Simulation summary

formula, space group, theory, remark, result
calcium nickel silver silicide CaNiAgSi₂, #119, r2SCAN, -, cell volume V (Z = 2) 170.3 Å³; volume per atom 17.03 Å³
Ba4Ti3O10, Fmm2, HSE06, -, cell volume V 945.2 Å³; number of formula units Z 4; volume per atom 13.90 Å³
Sr₂AcN₂Cl, #164, r2SCAN, -, cell volume V 134.8 Å³; number of formula units Z 1
barium indium aluminum oxide Ba₂InAlO₅, #74, r2SCAN, -, cell volume V (Z = 4) 551.2 Å³
TiNbPt₁₀ intermetallic, #12, r2SCAN, -, cell volume V (Z = 2) 369.5 Å³
lithium titanium boride Li₂Ti₅B₁₂, #166, r2SCAN+rVV10, -, cell volume V (hexagonal axes) 518.7 Å³; number of atoms in the cell 57; volume per atom 9.100 Å³
Hf₈Ti₃Ta₅Al₁₂ intermetallic, #35, r2SCAN, -, cell volume V (56 atoms) 988.4 Å³
InGaS2, R3m, PBE+D3(BJ), -, "cell volume V (hexagonal axes, 12 atoms) 284.6 Å³"
barium silver germanide BaAg₂Ge₂, #69, r2SCAN, -, cell volume V 459.8 Å³; number of formula units Z 4; volume per atom 22.99 Å³
ScInAlGaN4, Cm, vdW-DF2, -, cell volume V 184.7 Å³; number of formula units Z 2; volume per atom 11.55 Å³
vanadium zinc aluminum nitride V₄ZnAlN₂, #187, TM, doubtful: the cell isn't fully relaxed, cell volume V 91.90 Å³; number of formula units Z 1
IrPS, #29, r2SCAN, -, cell volume V 182.3 Å³; number of formula units Z 4
ordered In₀.₈Ga₀.₂P, #44, PBEsol, -, cell volume V (20 atoms) 485.1 Å³; volume per atom 24.25 Å³
AsAgSe₂, #166, PBEsol, -, "cell volume V (hexagonal axes, Z = 3) 246.7 Å³"
Al2TaNbO8, Cm, MACE-MPA-0 (machine-learned potential), -, cell volume V 296.8 Å³; number of atoms in the cell 24
anatase-type SnO₂, -, PBE, -, cell volume V 170.7 Å³; number of atoms in the cell 12; volume per atom 14.23 Å³
ZB GaAs, -, bond-order (force field), -, cell volume V (Z = 4) 181.7 Å³; volume per atom 22.71 Å³
La₃B₂C₂As₂, #12, r2SCAN, -, cell volume V 377.1 Å³; number of atoms in the cell 18
Ga4Al2N5P, P3m1, MACE-MPA-0 (machine-learned potential), -, cell volume V 152.4 Å³; number of atoms in the cell 12
Y2TaNbO8, C2, PBEsol, -, cell volume V 289.8 Å³; number of atoms in the cell 24
silver manganese silicide Ag₂MnSi, #225, PBEsol, -, cell volume V (Z = 4) 246.7 Å³; volume per atom 15.42 Å³
Ti₂NbMo₃ intermetallic, #65, r2SCAN, -, cell volume V 385.0 Å³; number of atoms in the cell 24; volume per atom 16.04 Å³
LaPtSn intermetallic, #216, PET-OMat-S (machine-learned potential), -, cell volume V 327.5 Å³; number of atoms in the cell 12
molybdenum phosphide MoP, #63, OFR2, -, cell volume V 111.6 Å³; number of atoms in the cell 8